Calculated properties

DFT-HSE06 predicts that Ba2 O6 Sr1 W1 (space group No. 148) has a calculated least direct gap of 4.46 eV, a calculated band gap with spin-orbit coupling of 4.44 eV and a calculated least direct gap with spin-orbit coupling of 4.44 eV.
DFT-HSE06 predicts that CeGe2O6 (space group C2/c) has a calculated least direct gap of 3.98 eV and a calculated band gap with spin-orbit coupling of 3.87 eV.
DFT-HSE06 predicts that Cd3 K2 O4 (space group No. 15) has a calculated least direct gap of 2.09 eV and a calculated band gap with spin-orbit coupling of 2.09 eV.
r2SCAN+rVV10 gives Br1 Cu1 Te1 (space group No. 14) a calculated least direct gap of 0.61 eV and a calculated band gap with spin-orbit coupling of 0.58 eV. Experiment gives Br1 Cu1 Te1 (I41/amd) an optical gap of 1.4 eV (single crystal, 298 K, spectral reflectance).
DFT-HSE06 gives Al1 F6 Mg1 N1 O1 (space group No. 46) a calculated least direct gap of 4.43 eV.
DFT-HSE06 predicts that barium tetrafluoroborate (space group No. 166) has a calculated least direct gap of 11.10 eV and a calculated band gap with spin-orbit coupling of 11.00 eV.
DFT-HSE06 gives PbMoO4 (space group I41/amd) a calculated least direct gap of 4.20 eV, a density of 5.88 g/cm³ and an energy above competing phases of 16 meV/atom. Experiment gives PbMoO4 (scheelite, I41/a) a density of 6950 kg/m³ (298 K).
DFT-HSE06 gives Cl1 F2 Rb1 (space group No. 194) a calculated least direct gap of 5.31 eV and a calculated band gap with spin-orbit coupling of 5.27 eV.
DFT-HSE06 gives rhombohedral K2LiAlF6 a calculated least direct gap of 9.92 eV and a calculated band gap with spin-orbit coupling of 9.92 eV.
DFT-HSE06 predicts that C14H18ClNO2 (space group No. 2) has a calculated least direct gap of 4.74 eV and a calculated band gap with spin-orbit coupling of 4.72 eV.
DFT-HSE06 predicts that Cd1 P1 Rb1 (space group No. 194) has a calculated least direct gap of 1.01 eV and a calculated band gap with spin-orbit coupling of 0.99 eV.
DFT-HSE06 gives Cs3RbV2O7 (space group C2/m) a calculated least direct gap of 5.21 eV and a calculated band gap with spin-orbit coupling of 5.17 eV.
DFT-HSE06 predicts that Hf1 O8 Ti3 (space group No. 4) has a calculated least direct gap of 4.06 eV.
DFT-HSE06 predicts that Mn1 S4 Si1 (space group No. 12) has a calculated least direct gap of 1.43 eV.
r2SCAN+rVV10 predicts that Ca2 Na3 Se6 U1 (space group No. 12) has a calculated least direct gap of 1.43 eV and a calculated band gap with spin-orbit coupling of 1.21 eV.
DFT-HSE06 gives Ac1 Ag2 F8 Na1 (space group No. 97) a calculated least direct gap of 3.20 eV and a calculated band gap with spin-orbit coupling of 3.06 eV.
DFT-HSE06 predicts that GdTeAt (space group Pmmn) has a calculated least direct gap of 2.09 eV and a calculated band gap with spin-orbit coupling of 1.54 eV.
DFT-HSE06 gives indium(III) nitride a calculated least direct gap of 0.67 eV. When it is measured, the band gap is 0.69 eV.
GW (G0W0@r2SCAN) gives zirconium trisulfide (space group No. 11) a calculated least direct gap of 2.34 eV, a quasiparticle weight at valence top of 0.77, a quasiparticle weight at conduction bottom of 0.78, a calculated band gap with spin-orbit coupling of 2.26 eV and a calculated least direct gap with spin-orbit coupling of 2.33 eV. As measured, it has a smallest direct gap of 2.57 eV (ZrSe3 type, single crystal, E perpendicular to b, optical absorption) and an optical gap of 2.08 eV (ZrSe3 type, single crystal, indirect exciton gap, E perpendicular to b, optical absorption).
DFT-HSE06 predicts that Ac3 Al2 O9 Rh1 (space group No. 164) has a calculated least direct gap of 3.70 eV, a calculated band gap with spin-orbit coupling of 3.66 eV and a calculated least direct gap with spin-orbit coupling of 3.66 eV.
DFT-r2SCAN gives Ba6 O18 Sc2 W3 (space group No. 166) a calculated least direct gap of 3.15 eV and a calculated band gap with spin-orbit coupling of 3.06 eV.
HSE06+D3 predicts that zinc-blende GeSi (space group No. 216) has a calculated least direct gap of 2.86 eV, a density of 4.03 g/cm³ and an energy above competing phases of 16 meV/atom.
DFT-HSE06 predicts that Ga1 In15 O24 (space group No. 148) has a calculated least direct gap of 2.65 eV and a calculated band gap with spin-orbit coupling of 2.63 eV.
DFT-HSE06 predicts that dicesium trisulfide (space group No. 36) has a calculated least direct gap of 2.47 eV and a calculated band gap with spin-orbit coupling of 2.42 eV.
DFT-r2SCAN gives Ce1 Dy1 S3 (space group No. 62) (remark: 4f levels left out) a calculated least direct gap of 0.28 eV.
DFT-HSE06 gives SrCaCu2As2 (space group P-3m1) a calculated least direct gap of 1.01 eV and a calculated band gap with spin-orbit coupling of 0.46 eV.
DFT-HSE06 gives Al1 C1 O1 Sc1 (space group No. 166) a calculated least direct gap of 2.42 eV.
DFT-HSE06 predicts that magnesium polonide (space group No. 216) has a calculated least direct gap of 1.88 eV, a calculated band gap with spin-orbit coupling of 1.07 eV and a calculated least direct gap with spin-orbit coupling of 1.07 eV.
DFT-HSE06 gives C26H18N6O12 (space group No. 2) a calculated least direct gap of 2.98 eV and a calculated band gap with spin-orbit coupling of 2.96 eV.
DFT-HSE06 predicts that Bi1 Br6 Ni1 Rb1 (space group No. 149) has a calculated least direct gap of 3.48 eV and a calculated band gap with spin-orbit coupling of 3.27 eV.
GW (G0W0@r2SCAN) predicts that Cd1 Mg2 S2 Se1 (space group No. 36) has a calculated least direct gap of 4.13 eV, a quasiparticle weight at valence top of 0.78, a quasiparticle weight at conduction bottom of 0.82, a calculated band gap with spin-orbit coupling of 4.07 eV and a calculated least direct gap with spin-orbit coupling of 4.07 eV.
DFT-HSE06 predicts that C1 Ca1 K3 O7 P1 (space group No. 11) has a calculated least direct gap of 6.18 eV and a calculated band gap with spin-orbit coupling of 6.18 eV.